Simulation summary

Q: What does DFT (r2SCAN) give for KCuPaS₄ (P2₁/m, #11)?
A: The states at the Fermi level is 0.11 per eV per atom.

Q: What does DFT (r2SCAN) give for CaCo4Sb12 (Im-3)?
A: The states at the Fermi level is 0.39 per eV per atom.

Q: What does DFT (r2SCAN) give for Y3Ni2Pd (P4/mmm)?
A: The states at the Fermi level is 0.64 per eV per atom.

Task: estimate the DFT (r2SCAN) result for Cu₂Au₈Ge (Immm, #71).
Answer: states at the Fermi level 0.32 per eV per atom

Task: estimate the DFT (r2SCAN) result for Co₃Ga₂Al (P4/mmm, #123).
Answer: states at the Fermi level 0.30 per eV per atom

Task: estimate the DFT (r2SCAN) result for IrSn₄ (I4₁/acd, #142).
Answer: states at the Fermi level 0.33 per eV per atom

Q: What does DFT (r2SCAN) give for La₂Ni₃AlSn₄ (P4̄m2, #115)?
A: The states at the Fermi level is 0.43 per eV per atom.

Q: What does DFT (r2SCAN) give for Cs₂KAg₂F₇ (I4/mmm, #139)?
A: The states at the Fermi level is 0.21 per eV per atom.

Q: What does DFT (r2SCAN) give for Sc₇Mg₅ (Cm, #8)?
A: The states at the Fermi level is 0.75 per eV per atom.

Q: What does DFT (r2SCAN) give for Nd₃Ni₂Sn₇ (Cmmm, #65)?
A: The states at the Fermi level is 0.29 per eV per atom.

Q: What does DFT (r2SCAN) give for YPt₆Ga (P4/mmm, #123)?
A: The states at the Fermi level is 0.69 per eV per atom.

Task: estimate the DFT (r2SCAN) result for IrB₃ (P6̄m2, #187).
Answer: states at the Fermi level 0.36 per eV per atom

Task: estimate the DFT (r2SCAN) result for Sc₂PtAlS (P4/nmm, #129).
Answer: states at the Fermi level 0.54 per eV per atom

Task: estimate the DFT (r2SCAN) result for FeCo₇Rh₂ (P1̄, #2).
Answer: states at the Fermi level 0.72 per eV per atom

Q: What does DFT (r2SCAN) give for ordered Sr₀.₂₅Ca₀.₇₅Pd₂ (R3m, #160)?
A: The states at the Fermi level is 0.51 per eV per atom.

Task: estimate the DFT (r2SCAN) result for SrCaAgGa (Amm2, #38).
Answer: states at the Fermi level 0.86 per eV per atom

Q: What does DFT (r2SCAN) give for Ti₆Pd₅Pt (Immm, #71)?
A: The states at the Fermi level is 0.79 per eV per atom.

Q: What does r²SCAN+rVV10 give for SrSnSb2 (I4/mcm)?
A: The states at the Fermi level is 0.14 per eV per atom.

Q: What does DFT (r2SCAN) give for CaTi₄S₈ (R3̄m, #166)?
A: The states at the Fermi level is 0.36 per eV per atom.

Task: estimate the DFT (r2SCAN) result for PtCuAg₂ (P4mm, #99).
Answer: states at the Fermi level 0.32 per eV per atom

Task: estimate the DFT (r2SCAN) result for MnFe₂AuN (P4/mmm, #123).
Answer: states at the Fermi level 0.36 per eV per atom

Q: What does DFT (r2SCAN) give for V₅FeRu₆ (Cmmm, #65)?
A: The states at the Fermi level is 0.89 per eV per atom.

Q: What does DFT (r2SCAN) give for Fe₇Ga₁₂ (P1̄, #2)?
A: The states at the Fermi level is 0.41 per eV per atom.

Q: What does DFT (r2SCAN) give for Sc₃NiZn₈ (R3m, #160)?
A: The states at the Fermi level is 0.50 per eV per atom.

Task: estimate the DFT (r2SCAN) result for Ti₃V₂P₃ (P6₃/mcm, #193).
Answer: states at the Fermi level 0.70 per eV per atom

Q: What does DFT (r2SCAN) give for LaFeGeSi (P2₁/m, #11)?
A: The states at the Fermi level is 0.38 per eV per atom.

Task: estimate the DFT (r2SCAN) result for Cu₅Au₂Zn₄ (C2/m, #12).
Answer: states at the Fermi level 0.27 per eV per atom

Task: estimate the DFT (r2SCAN) result for ordered Hf₀.₅Ti₂.₅In (I4/mmm, #139).
Answer: states at the Fermi level 0.73 per eV per atom

Task: estimate the DFT (r2SCAN) result for Y₂PdAu₃Ga₄ (P4̄m2, #115).
Answer: states at the Fermi level 0.46 per eV per atom

Task: estimate the DFT (r2SCAN) result for YCoPdSi2 (I-4m2).
Answer: states at the Fermi level 0.42 per eV per atom

Q: What does DFT (r2SCAN) give for YZnAl₄ (Cmcm, #63)?
A: The states at the Fermi level is 0.37 per eV per atom.

Task: estimate the DFT (r2SCAN) result for SrMg₁₆Al₁₂ (R3m, #160).
Answer: states at the Fermi level 0.31 per eV per atom